First-principles data

| Compound | Symmetry | Theory | Calculated band gap [eV] |
|---|---|---|---|
| orthorhombic Sc₄CSe₂S | Cmmm, no. 65 | HSE06 | 0.0 |
| KAsF6 | R-3m | r²SCAN | 6.4 |